Crystal & Symmetry & Case & Theory & Remark & Enthalpy of formation [eV atom⁻¹] & lab value \\
\hline
cubic PtSi$_2$ & Fm-3m & spin-paired calculation & r2SCAN meta-GGA & - & -0.43 & - \\
In5AlSb3As3 & P3m1 & - & DFT (PBEsol) & - & -0.12 & - \\
orthorhombic PdSe2 & Pbca & - & r²SCAN+rVV10 & - & -0.31 & - \\
orthorhombic dicopper tin trisulfide (Cu$_2$SnS$_3$) & Cmc2$_1$ & - & MS0 & - & -0.29 & Cu2SnS3 (phase not stated): formation enthalpy -263.79 kJ/mol (298 K, from measured reaction enthalpy plus reference data) \\
rhombohedral Ba$_4$RuRe$_2$O$_{12}$ & R-3m & - & r2SCAN meta-GGA & - & -2.43 & - \\
KLaTi2O6 & Imm2 & - & r2SCAN meta-GGA & - & -3.31 & - \\
Ge7Si & Cm & - & HSE06 hybrid DFT & - & 0.01 & - \\
Mg2ZrZn3 & P4/mmm & - & r2SCAN meta-GGA & - & -0.18 & - \\
tetragonal Cs$_3$FeO$_4$ & I4/mmm & - & SCAN+rVV10 & doubtful: it includes the strain energy of another functional's geometry & -1.48 & - \\
wolframite-type magnesium tungstate & - & - & TM & - & -2.48 & formation enthalpy -345.2 kcal/mol (298 K) \\
rhombohedral Lu$_4$Al$_3$N$_7$ & R3m & - & PET-OMat-S (machine-learned potential) & - & -1.49 & - \\
tetragonal WFePt$_2$ & P4/mmm & - & r2SCAN meta-GGA & - & -0.28 & - \\
rhombohedral Sr$_2$Pt$_6$AlP & R-3m & - & r2SCAN meta-GGA & - & -0.90 & - \\
rhombohedral SrCd$_2$TeO$_6$ & R-3 & - & MACE-MPA-0+D3(BJ) (machine-learned potential) & - & -1.72 & - \\
Sc6Zn2HgAl3 & Cmmm & - & TM & doubtful: the cell isn't fully relaxed & -0.43 & - \\
trigonal Mg$_2$BeCd$_3$S$_6$ & P3m1 & - & PET-OMat-S (machine-learned potential) & - & -0.90 & - \\
tetragonal SrAg$_2$PbS$_4$ & I-42m & - & DFT-LDA & - & -0.81 & - \\
CaZnS2 & P3m1 & - & r2SCAN meta-GGA & - & -1.55 & - \\
trigonal Ba$_2$PtCuBiSb & P3m1 & 2/2 SL & BLYP & doubtful: it includes the strain energy of another functional's geometry & -0.81 & - \\
triclinic InPSe2S2 & P1, #1 & - & r²SCAN+rVV10 & - & -0.42 & - \\
hexagonal TiTaAlC & P6$_3$mc & - & r2SCAN meta-GGA & - & -0.73 & - \\
tetragonal V$_5$GaSi$_2$ & I4/mcm & - & r2SCAN meta-GGA & - & -0.50 & - \\
tetragonal CrNi$_4$ & I4/m & - & DFT (PBEsol) & - & -0.03 & - \\
monoclinic Mn$_2$VCl$_6$ & C2/m & - & r²SCAN+U+rVV10 & - & -1.63 & - \\